{"formula": "YInBr4", "sg": "C2/m", "xc": "r²SCAN+rVV10 shifted to the HSE06 gap", "energy at which direct absorption first reaches 1 per micrometre [eV]": 3.78, "theoretical offset of the absorption onset above the band gap [eV]": 0.85, "energy at which direct absorption first reaches 10 per micrometre [eV]": 4.12, "α at 589 nm (direct transitions only) [per μm]": 0.00, "theoretical maximum power conversion efficiency of a 0.5 μm thick solar cell from direct absorption [%]": 1.6}
{"formula": "BaMg2Si2", "sg": "I4/mmm", "xc": "r²SCAN", "shear modulus [GPa]": 45.2, "E [GPa]": 106, "Poisson's ratio": 0.17, "density ρ [g/cm^3]": 3.37, "K [GPa]": 53.0, "universal anisotropy index A^U": 0.23}
{"formula": "MgHgSi2As4", "sg": "I-4", "xc": "HSE06 with spin–orbit coupling", "electrical conductivity per relaxation time σ/τ of the undoped material at 900 K [×10¹⁸ per Ω m s]": 0.00061}
{"formula": "Nd2NCl2F", "sg": "Ibam", "xc": "r²SCAN", "remark": "4f levels left out", "E_above_hull [meV per atom]": 0.0, "density ρ [g/cm^3]": 5.62}
{"formula": "BaMnRuH6", "sg": "P6_3mc", "xc": "r²SCAN", "shear modulus [GPa]": 22, "E [GPa]": 58}
{"formula": "BaZnCl4", "sg": "Pbcn", "case": "electron carriers", "xc": "r²SCAN with spin–orbit coupling", "maximum power factor per unit relaxation time (PF/τ) at 300 K [×10¹⁰ W/(m K² s)]": 7.9, "maximum power factor per unit relaxation time (PF/τ) at 600 K [×10¹⁰ W/(m K² s)]": 16, "maximum power factor per unit relaxation time (PF/τ) at 900 K [×10¹⁰ W/(m K² s)]": 23}
{"formula": "Ba2MgPt2", "sg": "Ibam", "xc": "r²SCAN", "EFG tensor eigenvalue Vzz for Ba [×10²¹ V/m²]": -3.63, "(Vxx − Vyy)/Vzz at the Ba site": 0.68, "magnitude of the Ba quadrupole coupling constant [MHz]": 20.7, "highest Ba NQR frequency [MHz]": 11.1, "EFG tensor eigenvalue Vzz for Mg [×10²¹ V/m²]": 1.43, "(Vxx − Vyy)/Vzz at the Mg site": 0.19}
{"formula": "Y0.25Sb1.75S3", "sg": "Pnma", "case": "random solid solution", "xc": "r²SCAN+rVV10", "heat of mixing [meV per atom]": 10.3, "interaction parameter Ω [eV per shared site]": 0.236, "density ρ [g/cm^3]": 4.52, "excess volume over the linear Vegard interpolation between end members [%]": 0.2}